Computed values

DFT (r2SCAN) predicts that Ba4ZrN4 (P-1) has a mean on-site interatomic force constant (IFC) for Ba of 84 N/m, a mean on-site interatomic force constant (IFC) for Zr of 377 N/m and a mean on-site interatomic force constant (IFC) for N of 112 N/m.

DFT (r2SCAN) predicts that LaAl4 (I4/mmm) has a mean on-site interatomic force constant (IFC) for La of 69 N/m and a mean on-site interatomic force constant (IFC) for Al of 103 N/m.

r2SCAN+rVV10 predicts that Cu2HgSiTe2Se2 (C2) has a mean on-site interatomic force constant (IFC) for Cu of 66 N/m, a mean on-site interatomic force constant (IFC) for Hg of 64 N/m, a mean on-site interatomic force constant (IFC) for Si of 191 N/m, a mean on-site interatomic force constant (IFC) for Te of 135 N/m and a mean on-site interatomic force constant (IFC) for Se of 134 N/m.

r2SCAN+U predicts that MgMnSbO6 (P-31c) has a mean on-site interatomic force constant (IFC) for Mg of 101 N/m, a mean on-site interatomic force constant (IFC) for Mn of 347 N/m, a mean on-site interatomic force constant (IFC) for Sb of 397 N/m and a mean on-site interatomic force constant (IFC) for O of 213 N/m.

DFT (r2SCAN) gives Rb2KHoF6 (P2_1/c) a mean on-site interatomic force constant (IFC) for Rb of 35 N/m, a mean on-site interatomic force constant (IFC) for K of 58 N/m, a mean on-site interatomic force constant (IFC) for Ho of 315 N/m and a mean on-site interatomic force constant (IFC) for F of 77 N/m.

r2SCAN+U gives Ba2MnO3 (C2/c) a mean on-site interatomic force constant (IFC) for Ba of 98 N/m, a mean on-site interatomic force constant (IFC) for Mn of 184 N/m and a mean on-site interatomic force constant (IFC) for O of 103 N/m.

DFT (r2SCAN) predicts that BiInTa2O8 (P-1) has a mean on-site interatomic force constant (IFC) for Bi of 179 N/m, a mean on-site interatomic force constant (IFC) for In of 242 N/m, a mean on-site interatomic force constant (IFC) for Ta of 485 N/m and a mean on-site interatomic force constant (IFC) for O of 209 N/m.

r2SCAN+rVV10 predicts that Ba2CaSe3 (P-3m1) has a mean on-site interatomic force constant (IFC) for Ba of 76 N/m, a mean on-site interatomic force constant (IFC) for Ca of 60 N/m and a mean on-site interatomic force constant (IFC) for Se of 66 N/m.

DFT (r2SCAN) gives Zr3AlC (Cmcm) a mean on-site interatomic force constant (IFC) for Zr of 179 N/m, a mean on-site interatomic force constant (IFC) for Al of 107 N/m and a mean on-site interatomic force constant (IFC) for C of 182 N/m.

DFT (r2SCAN) gives CaRhIn (Pnma) a mean on-site interatomic force constant (IFC) for Ca of 62 N/m, a mean on-site interatomic force constant (IFC) for Rh of 85 N/m and a mean on-site interatomic force constant (IFC) for In of 106 N/m.

r2SCAN+U predicts that Ba2CrWO6 (I4/mmm) has a mean on-site interatomic force constant (IFC) for Ba of 99 N/m, a mean on-site interatomic force constant (IFC) for Cr of 192 N/m, a mean on-site interatomic force constant (IFC) for W of 593 N/m and a mean on-site interatomic force constant (IFC) for O of 186 N/m.

DFT (r2SCAN) predicts that Mg2(PO4)(OH) (Pnma) has a mean on-site interatomic force constant (IFC) for Mg of 179 N/m, a mean on-site interatomic force constant (IFC) for H of 284 N/m, a mean on-site interatomic force constant (IFC) for P of 1058 N/m and a mean on-site interatomic force constant (IFC) for O of 367 N/m.

DFT (r2SCAN) gives Na3ScCl6 (P21/c) a mean on-site interatomic force constant (IFC) for Na of 28 N/m, a mean on-site interatomic force constant (IFC) for Sc of 166 N/m and a mean on-site interatomic force constant (IFC) for Cl of 60 N/m.